Calculated properties

tetragonal Ni$_{3}$P was studied in r2SCAN, where its Ni spin moment equals 0.00 μ_B.

orthorhombic NiBaF$_{4}$ (No. 36) was studied in LDA, where its Ni spin moment equals 1.45 μ_B. In the lab, NiBaF4 (Cmc21) shows an ordered moment of 2 μB (for Ni, approximate, moments along b).

Within r2SCANh, orthorhombic NiSO$_{4}$ (No. 63) is found to have a Ni spin moment of 1.73 μ_B. Experimentally, NiSO4 (Cmcm) has an ordered moment of 2.1 μB (orthorhombic, for Ni, 4.2 K).